DFT results

CdSb2 (P-3m1)
functional: r2SCAN+rVV10
ΔH_f: 0.05 eV per atom

Sr2HfPtO6 (C2/m)
functional: mBJ
theoretical energy gap: 2.63 eV

Mg2HgZnS4 (I-42m), manganese atom occupying a magnesium lattice site
functional: HSE06
(+/0) donor level above the valence band: 0.12 eV
(+/0) donor level below the conduction band: 2.67 eV

monolayer BiOI on Nb2CS2
functional: r2SCAN+rVV10 with HSE06 band edges
remark: this method failed a lab check: a barrier's change between two contacts, against spectra
Φ_Bp: 1.17 eV

BaMg2Sb2 (I4/mmm), 600 K
functional: r2SCAN+rVV10
median heat-carrier MFP: 2.8 nm
median group velocity of heat-carrying phonons: 1.9 km s⁻¹
median phonon scattering time for heat-carrying modes: 1.9 ps

W2B contact on InP(110)
functional: r²SCAN
interfacial energy: 1.85 J/m^2

Ca5Ga2Bi (I4/mcm)
functional: r²SCAN
net magnetization: 0.23 Bohr magnetons per atom

C18H24N2O4 (P-1)
functional: r2SCAN+rVV10
principal component of the electric field gradient at the nitrogen site: -7.77 ×10²¹ V/m²
nitrogen electric field gradient (EFG) asymmetry parameter: 0.20
N NQCC (absolute value): 3.84 MHz
highest ν_NQR(N): 3.07 MHz

HfVSe2Te2 (P-3m1)
functional: r2SCAN+D3(BJ)
DOS within ~0.2 eV of E_F: 0.519 states/eV per atom
spin polarization near E_F: 68.59 %
maximum local spin moment: 1.625 Bohr magnetons

a-As39Se61 (at.%)
functional: r2SCAN+rVV10
remark: a learned potential made the glass
c_v (harmonic, 500 K): 0.316 J g⁻¹ K⁻¹
c_v (harmonic, 600 K): 0.318 J g⁻¹ K⁻¹

PbFCl-type neodymium oxide chloride, vacant chlorine site
functional: r2SCAN with HSE06 band edges
remark: further charges may be stable
unpaired electron count at charge +1: 0.00
unpaired electron count at charge 0: 1
unpaired electron count at charge -1: 0.00

Yb3Pd (Pnma), dilute As dopant
functional: r²SCAN
remark: it replaces Pd; with a chemical potential of -2.06 eV for the replaced atom
ΔH_sol (elemental solute reference): -2.97 eV

film of trigonal MgBr2(0001) on tetragonal InGaSb2(100) [zincblende (110)]
functional: r2SCAN+rVV10
ideal work of separation (W_sep): 0.154 J/m^2
d_min (film–substrate): 3.65 Å
interface dipole potential: -0.128 eV

Li3NiIr5Zn (Cm), (20-1) surface, no spin
functional: r²SCAN
surface energy σ: 1.76 J/m^2

α-strontium carbodiimide
functional: r2SCAN+rVV10
ΔH_f: -1.01 eV per atom
experiment: SrCN2 (phase not stated): formation enthalpy = -72.5 kcal/mol (298 K)

CuGe2P3 (Imm2)
functional: r²SCAN
bulk elastic modulus: 90 GPa
experiment: CuGe2P3 (E1, F-43m): bulk modulus = 86.7 GPa

Y9Mg3C2 (P-3m1)
functional: r²SCAN
net magnetization: 0.13 Bohr magnetons per atom

MgPt2Au (P4/mmm)
functional: r²SCAN
remark: metallic, and in good metals electrons carry most of the heat
B/G ratio: 2.79
speed of longitudinal sound waves: 4.02 km s⁻¹
S-wave velocity V_S: 1.98 km s⁻¹
Debye velocity: 2.22 km s⁻¹
Debye temp.: 264 K
minimum lattice thermal conductivity κ_min: 0.71 W m-1 K-1

AgOCN (silver isocyanate) (P21/m), n-type carriers
functional: r2SCAN with spin–orbit coupling
S (900 K, doping 1e+18 cm⁻³): -749 μV/K
S (900 K, doping 1e+19 cm⁻³): -551 μV/K
S (900 K, doping 1e+20 cm⁻³): -355 μV/K
S (900 K, doping 1e+21 cm⁻³): -173 μV/K

NaCN2H (monosodium cyanamide) (Pbcm)
functional: HSE06
electronic part of the relative permittivity (ε_el): 2.45
refractive index (RI): 1.57
Δn: 0.296
below-gap reflectance: 0.049
electronic polarisability: 4.50 Å³ per formula unit

Ta2CN (I41/amd)
functional: r²SCAN
bulk elastic modulus: 329 GPa

Mg2CdZnS4 (I-42m)
functional: r²SCAN
average electron effective mass: 0.25 m_e

MgPdAg (P63/mmc)
functional: r²SCAN
Drude plasma energy ħΩ_p: 7.71 eV
root mean square (RMS) electron velocity on the Fermi surface: 10.9 ×10⁵ m/s
bulk resistivity × electron mean free path: 9.28 ×10⁻¹⁶ Ω m²
lowest free-carrier plasma energy: 7.47 eV
maximum plasma frequency: 8.15 eV
resistivity scaling figure of merit ρλ for the best axis: 8.25 ×10⁻¹⁶ Ω m²

ordered GaSb0.2As0.8 (I-4)
functional: HISS
mean atomic volume: 23.5 Å³ per atom

La2SiO5 (lanthanum monosilicate) (C2/c), 300 K
functional: r²SCAN
50% thermal conductivity accumulation frequency: 48 cm⁻¹
90% thermal conductivity accumulation frequency: 215 cm⁻¹

tetragonal CdZnTe2(100) [zincblende (110)]/chalcopyrite AgInTe2(110) heterointerface
functional: r2SCAN+rVV10 with HSE06 band edges
valence band lineup (film measured from the substrate): -0.177 eV
conduction band lineup (film measured from the substrate): 0.555 eV

C9H13ClO4 (P21)
functional: r2SCAN+rVV10 shifted to the HSE06 gap
long-wavelength limit of the optical refractive index n_∞: 1.62
electronic part of the relative permittivity (ε_el): 2.63
index of refraction at 589 nm: 1.64
birefringence Δn at long wavelengths: 0.172
optical anisotropy Δn (589 nm): 0.191
V-number: 46

Mg3NiAu4 (P4/mmm)
functional: r²SCAN
R(450 nm): 77 %
R(550 nm): 75 %
R(633 nm): 74 %
R(650 nm): 74 %

Sr3CaCuAgSb2 (Pm), periodic 2/2 multilayer
functional: HSE06
mean atomic volume: 29.9 Å³ per atom

Na2(H2SeO3)(SeO4)·H2O (Cmc21)
functional: r²SCAN
largest electronic linear electro-optic coefficient r^el: 0.58 pm/V

Nd(IO3)3 (neodymium(III) iodate) (P21/c), magnesium atom occupying a neodymium lattice site
functional: HSE06
remark: 4f levels left out
(2+/+) double donor level above the valence band: 1.03 eV
(2+/+) double donor level below the conduction band: 3.88 eV
(+/−) transition level above the valence band: 1.16 eV
(+/−) transition level below the conduction band: 3.74 eV

BaSrPtGe (R3m)
functional: PBEsol
bulk elastic modulus: 22 GPa